Within HSE06, a defect pair of substitutional Be on the Al site and a H interstitial defect in w-aluminium nitride is found to have a metastable transition level above valence band (-1/-2) of 2.95 eV and a metastable transition level below conduction band (-1/-2) of 2.65 eV.
tetragonal Bi4 Pt1 (space group I41/a) was studied in r²SCAN+rVV10, where its mean interband ε2 from 800 to 2500 nm equals 63.
rhombohedral Br2 Mg2 Se1 (space group R-3m) was studied in r²SCAN+rVV10, where its volume equals 24 Å³/atom.
RbZnInCl6 (space group P-31c) was studied in r²SCAN+rVV10, where its energy above hull equals 24 meV/atom, its cohesive energy equals 3.09 eV/atom and its density equals 3.05 g/cm³.
monoclinic Na2 Pu1 S1 Se2 (space group C2/m) was studied in r²SCAN, where its sizes of spin moments (with spin-orbit coupling, Pu) equals 3.91 μB and its net spin moment (with spin-orbit coupling) equals 3.87 μB per formula unit.
Within PBEsol, rhombohedral Pb1 S1 Se1 Sn1 (space group R3m) (at 4.5 GPa) is found to have a volume of 24 Å³/atom.
Substitutional Zr on the In site in hexagonal indium mononitride was studied in HSE06 (remark: further charges may be stable), where its transition level above valence band (+1/0) equals 0.67 eV and its transition level below conduction band (+1/0) equals 0.00 eV.
Within r²SCAN+rVV10, a film of Pm-3m MgPd(100) on Pnma ThS2(100) is found to have a shortest distance across of 2.41 Å and an interface dipole of -0.556 eV.